Compound  Space group  System  Method  Remark  Electron effective mass m* [m_e]
orthorhombic C10H8Cl2MnN2  Pban  -  r2SCAN+rVV10  -  3.80
trigonal C6H18ClN3O7S  P31c  -  r2SCAN+rVV10  -  0.54
monoclinic PuSrO2Cl  P21/m  -  r2SCAN  -  5.40
monoclinic BiCsGeS4  P21/c  -  r2SCAN+rVV10  -  0.63
orthorhombic ordered Ga0.2In0.8As  Imm2  -  HSE06  -  0.03
Tl2LaCeSe4  P2/m  -  r2SCAN+rVV10  -  8.20
orthorhombic HgO  -  -0.8% uniaxial strain along [010]  optB88-vdW  -  1.22
orthorhombic HfMnSr2S5  Cmc21  -  r2SCAN  -  0.57
Sr7CaIr2O12  R32  -  r2SCAN  -  5.10
monoclinic SnLa2F8  C2/m  -  r2SCAN  -  3.90
triclinic C16H12N8Te2  P-1  -  HSE06+D3  doubtful  5.39
trigonal AcInP2O8  P-3  -  r2SCAN  -  0.52
triclinic YSrF5  P-1  -  PBEsol  -  0.59
Ba2CaWO6  Fm-3m  -  r2SCAN  -  0.88
Ho2Ge2O7 pyrogermanate  -  -  r2SCAN  -  0.45
RbSrCl3  Pm-3m  -  r2SCAN+rVV10  -  0.46
monoclinic HfCu2SeS2  C2/m  -  r2SCAN  -  0.84
orthorhombic Ga3PAsSb  C222  -  HSE06  -  0.08
tetragonal LiKO  I4/mmm  -  LDA  -  0.48
monoclinic WLa2BaO7  P21/c  -  r2SCAN  -  3.20
rhombohedral Sn2RbCsO3  R-3m  -  PBEsol  -  0.28
tetragonal Sr4PBiO  I4mm  -  r2SCAN+D3(BJ)  -  0.27
orthorhombic AgErBaSe3  Cmcm  -  r2SCAN+rVV10  -  0.64
SnZrO3  Amm2  -0.5% biaxial strain in the (010) plane  r2SCAN  -  0.37